[HSE06 hybrid DFT] intermetallic LiHfPtGa [F-43m]: unit cell volume = 246.7 Å³, number of formula units Z = 4
[r2SCAN meta-GGA] Zn2GeSiAs4 [I-4]: unit cell volume = 351.8 Å³, number of formula units Z = 2, volume per atom = 21.99 Å³
[MACE-MPA-0 (machine-learned potential)] Ga3AlSbAs3 [Pmm2]: unit cell volume = 200.6 Å³, number of atoms in the cell = 8, volume per atom = 25.08 Å³
[vdW-DF2] Sn2Ge2STe2Se [Pm]: unit cell volume = 269.5 Å³, number of atoms in the cell = 8, volume per atom = 33.69 Å³